| Compound | Symmetry | Method | Result |
|---|---|---|---|
| TaPt6Sn | P4/mmm | MACE-MPA-0 (machine-learned potential) | cell volume V (Z = 1) 130.8 Å³ |
| ZnMnWBr7 | C2/m | r²SCAN+U+rVV10 | conventional cell volume 1170 Å³; number of atoms in the cell 40 |
| Hf5Ge3 | P63/mcm | r2SCAN | volume of the unit cell 303.4 Å³; number of atoms in the cell 16; volume per atom 18.96 Å³ |
| cubic aluminium nitride | F-43m | PET-OMAD-S (machine-learned potential) | unit cell volume (8 atoms) 83.98 Å³; volume per atom 10.50 Å³ |
| Zn6PAs3 | R-3m | PBE | conventional cell volume (hexagonal axes, 30 atoms) 611.3 Å³ |
| calcium hydride iodide (CaHI) | P63/mmc | SCAN | unit-cell volume 133.9 Å³; number of atoms in the cell 6 |
| CdMg2SeTe2 | C222 | SevenNet-l3i5 (machine-learned potential) | unit-cell volume (Z = 2) 346.0 Å³ |
| MnCoB | Fmmm | PET-OMat-S (machine-learned potential) | conventional cell volume 212.3 Å³; number of formula units Z 8 |